DFT results

Au2Na8Te5Cl30 (space group P-1); r2SCAN+rVV10; calculated band gap: 2.4 eV
Cu2CdSiSeS3 (space group Cm); DFT-r2SCAN; percent change of axes for 1 percent of volume (a): 0.28; percent change of axes for 1 percent of volume (b): 0.29; percent change of axes for 1 percent of volume (c): 0.37
Sc4TeSe (space group P2_1/m); DFT-r2SCAN; magnon bandwidth: 450 meV
F (space group Fmmm); DFT (LDA); mean electron effective mass: 0.96 electron masses
KCl(100) (Fm-3m) grown on GeTe(11-20) (R3m), coincidence cell 2; r2SCAN+rVV10; work of separation: 0.206 J/m²; shortest distance across: 3.71 Å; interface dipole: -0.331 eV
Ge4Sn2Te3Se3 (space group C2/m); PET-OMat-S (machine-learned potential); volume: 27 Å³ per atom
monoclinic HfO2 (space group P2_1/c), C–C defect pair (C_O–C_O); DFT-r2SCAN (remark: C_O–C_O(+6) may not be converged; C_O–C_O(+4) has rearranged away from the named sites; a level of C_O–C_O may be missing); transition level above valence band (+6/+4): 1.00 eV
Ni9InSb2 (space group P4/mmm), 121Sb Mössbauer spectrum; DFT-r2SCAN; isomer shift against InSb (Sb): 2.91 mm/s; quadrupole coupling (Sb): -0.07 mm/s; field gradient Vzz (Sb): 0.171 ×10²¹ V/m²; field gradient's asymmetry (Sb): 0.00
PtFeSr2O6 (space group P2_1/c); DFT-r2SCAN; states at Fermi level with spin-orbit coupling: 0.46 per eV per atom
NiCrSi2 (space group P2_1); DFT-r2SCAN; density: 6.00 g/cm³; energy above competing phases: 98 meV/atom; cohesive energy: 4.65 eV/atom; states at Fermi level: 0.31 per eV per atom
Al5Mn2Mo (space group I4/mmm); SevenNet-l3i5 (machine-learned potential); bulk modulus: 142 GPa
Ga4InZn3La2 (space group P-4m2); DFT-r2SCAN; field gradient Vzz (La): 5.57 ×10²¹ V/m²; field gradient's asymmetry (La): 0.31; quadrupole coupling size (La): 27.7 MHz; highest NQR line (La): 5.89 MHz; field gradient Vzz (In): -8.33 ×10²¹ V/m²; field gradient's asymmetry (In): 0.00
BiSmCaSrO6 (space group P-1); r2SCAN shifted to the HSE06 gap; refractive index at 589 nm (nearly perpendicular to the ab plane): 2.04; refractive index at 589 nm (at 42° from a): 2.05; refractive index at 589 nm (at 41° from b): 2.07
SnCu2GeAs4 (space group I-4); DFT-r2SCAN; unscreened plasma energy of free electrons: 4.05 eV; least unscreened plasma energy over polarisations: 3.98 eV; lowest plasmon: 16.12 eV; sunlight absorbed by an opaque piece: 54 %; daylight through a 10 nm film: 50 %; width of hyperbolic range: 0.00 eV
PuNa3Br7 (space group Cm); DFT-HSE06; calculated least direct gap: 1.61 eV
SnGeO4 (space group Pmma), 2 + 2 superlattice; MACE-MPA-0 (machine-learned potential); volume: 13 Å³ per atom
Y6TeS12 (space group R-3); DFT-r2SCAN; resistivity times mean free path along worst axis: 417 ×10⁻¹⁶ Ω m²
TlHg3Cd3SnSb3Se12 (space group R3), (0001) surface; r2SCAN+rVV10; surface energy: 0.5 J/m²
LaRuZnB2 (space group I-4m2); r2SCAN+rVV10; formation energy: -0.2 eV per atom
Nd2O2(CN2) (space group P-3m1); DFT-r2SCAN; bulk modulus: 117 GPa
SiTe2 (space group Ibam), -0.75% isotropic strain within the (001) plane; vdW-DF3-opt1; lowest optical phonon at the zone centre (negative if imaginary): 50.56 cm⁻¹
double perovskite IrCuLa2O6 (space group P-1); DFT-r2SCAN; elastic constant (C11): 214 GPa; elastic constant (C12): 124 GPa; elastic constant (C13): 133 GPa; elastic constant (C22): 150 GPa; elastic constant (C23): 149 GPa; elastic constant (C33): 238 GPa
AlIn3As4 (space group R3m); DFT-r2SCAN; formation energy: -0.4 eV per atom
Y2CrO6 (space group C2/c); r2SCAN shifted to the HSE06 gap; onset of direct absorption at 1 per μm: 3.22 eV; calculated onset above band gap: 0.07 eV; onset of direct absorption at 10 per μm: 3.40 eV; direct absorption at 589 nm: 0.00 per μm; efficiency of an ideal solar cell 0.5 μm thick by direct absorption: 2.8 %
AlGaMgTeSe3 (space group P1), electron transport; r2SCAN+SOC; Seebeck coefficient at 300 K (doping 1e+18 per cm³): -394 μV/K; Seebeck coefficient at 300 K (doping 1e+19 per cm³): -222 μV/K; Seebeck coefficient at 300 K (doping 1e+20 per cm³): -97 μV/K; Seebeck coefficient at 300 K (doping 1e+21 per cm³): -34 μV/K
HfTi3Au4 (space group Fmm2); MACE-MPA-0 (machine-learned potential); volume: 18 Å³ per atom
SnBa3O5 (space group I4/mcm); GW (G0W0@r2SCAN); calculated least direct gap: 3.49 eV; quasiparticle weight at valence top: 0.75; quasiparticle weight at conduction bottom: 0.82; calculated band gap with spin-orbit coupling: 3.47 eV; calculated least direct gap with spin-orbit coupling: 3.47 eV
FeAs3O9 (space group Cc); r2SCAN+U; hole mass (at 8° from a): 2.4 m_e; hole mass (along b): 5.9 m_e; hole mass (at 8° from the normal to the ab plane): 9.1 m_e
ZrY2CaO6 (space group R3), antisite Ca on the Y sublattice, Wyckoff 3a (0, 0, 0.72), at the chemical potential limit that most favors the defect; r2SCAN with HSE06 band edges; formation energy with Fermi level at valence band top (charge 0): 1.44 eV; formation energy with Fermi level at valence band top (charge -1): 2.60 eV
La2SiO5(010) (P2_1/c)/SnO2(100) (P4_2/mnm) heterostructure; r2SCAN+rVV10 with HSE06 band edges; valence offset (film less substrate): 1.03 eV; conduction offset (film less substrate): 4.42 eV
Hf2Ba3O5S2 (space group I4/mmm), T = 300 K; DFT-r2SCAN; lattice thermal conductivity (a): 5.9 W/(m K); lattice thermal conductivity (b): 5.9 W/(m K); lattice thermal conductivity (c): 2.4 W/(m K)
X2-Lu2SiO5 (space group C2/c); r2SCAN+SOC; valence spin splitting: 0.00 meV; valence spin splitting coefficient α: 0.00 eV Å; conduction spin splitting: 0.00 meV; conduction spin splitting coefficient α: 0.00 eV Å